Formula, Space group, System, Method, Remark, Result
C6H18Cl2N18NiO4, P3, -, r2SCAN+rVV10, -, gap slope with pressure -11.5 meV/GPa; calculated gap slope with log volume 0.27 eV; calculated least direct gap slope with log volume -0.73 eV; hydrostatic bulk modulus 23.9 GPa
ZrSe2, R-3m, -, HSE06+D3, -, volume 26.7 Å³ per atom
Ti4MnBi2, I4/mcm, -, r²SCAN, -, mean Bader basin volume (Ti) 12.7 Å³; mean Bader basin volume (Mn) 19.2 Å³; mean Bader basin volume (Bi) 35.0 Å³
K8Sb2Se, P3m1, -, r²SCAN, -, bulk modulus 14 GPa
CaAg4Sb2, R-3m, -, r²SCAN, -, formation energy -0.32 eV per atom
Sr3GaRhO6, R-3c, at 300 K, r²SCAN, -, median free path (heat carriers) 20 nm; median speed (heat carriers) 3.2 km/s; median lifetime (heat carriers) 5.2 ps
Sc2S3(001) on Mg3Nb6O11(11-20), -, -, r2SCAN+rVV10, -, work of separation 1.74 J/m²; shortest distance across 1.88 Å; interface dipole 0.55 eV
TaMo8, I4/mmm, +2.25% shear strain between [001] and [100], r2SCAN+D3(BJ)-ATM, -, calculated band gap 0.00 eV
SrMg5Sn3, Cmcm, -, r²SCAN, -, interband ε2 (0.5 eV) 1.1; interband ε2 (0.75 eV) 1.7; interband ε2 (1 eV) 6.2; interband ε2 (1.25 eV) 11; interband ε2 (1.5 eV) 19; interband ε2 (2 eV) 33
Y2Pt2Ga, C2/c, -, r²SCAN, -, nearest neighbours (Pt–Ga) 2.61 Å; nearest neighbours (Y–Pt) 2.93 Å
SrLu2O4, Pnma, -, HSE, -, electronic permittivity 3.72; refractive index 1.93; birefringence 0.046; reflectance below the gap 0.101; electronic polarisability 11.1 Å³ per formula unit
HfRuRhGe, I-4m2, -, r²SCAN, -, wavelength (dip in reflectance) 700 nm; reflectance (dip in reflectance) 44 %
LaCu10In, Pmmm, -, r²SCAN, -, interband ε2 (3 eV) 10; interband ε2 (5 eV) 5.6
Na2PbV2O7, R32, -, r²SCAN, -, r2SCAN gap without the coupling 3.24 eV
C16H15NO5S, P-1, -, r2SCAN+rVV10, -, formation energy -0.25 eV per atom
cubic HfV2O7, Pa-3, "oxygen vacancy defect (Va_O), site 24d at 0.06 0.7 0.41", DD-RSH-CAM, further charges may be stable, transition level above valence band (+2/+1) 3.13 eV; transition level below conduction band (+2/+1) 2.95 eV; transition level above valence band (+1/0) 5.56 eV; transition level below conduction band (+1/0) 0.52 eV
FrKI2, R-3m, -, PET-MAD-S 1.6+D3(BJ) (machine-learned potential), -, formation energy -1.88 eV per atom
Sr2Pd4Ga3Sb, P-4m2, Sb-121 Mossbauer data, r²SCAN, -, isomer shift against InSb (Sb) 0.76 mm/s; quadrupole coupling (Sb) 6.63 mm/s; field gradient Vzz (Sb) -15.1 ×10²¹ V/m²; field gradient's asymmetry (Sb) 0.00
Tl2UI4Br2, C2/m, -, r2SCAN+U, -, energy above hull 20 meV/atom; density 5.74 g/cm³
CdCl2·H2O, Cmcm, -, r2SCAN+rVV10, -, energy above hull 43 meV/atom; cohesive energy 3.12 eV/atom; density 3.46 g/cm³
LuCuSn, P6_3/mmc, -, GGA-PBEsol, without LO-TO splitting, highest zone-center phonon frequency 215 cm⁻¹
Mn11Si5, Pm-3m, -, r²SCAN, -, absorption of a small sphere in water (400 to 700 nm) 8.5 μm²/μm³; absorption of a small sphere in water (700 to 1350 nm) 5.4 μm²/μm³
LaZrF7, P2_1, -, r²SCAN, -, highest phonon frequency 622 cm-1; highest longitudinal phonon frequency at gamma 622 cm-1; mean phonon frequency 243 cm-1; Debye temperature of the mean phonon frequency 465 K; widest phonon gap 64 cm-1; zero point energy 45.1 meV/atom
Ac2FeSnO6, P21/c, -, r2SCAN+U, -, net magnetic moment 0.00 μB per atom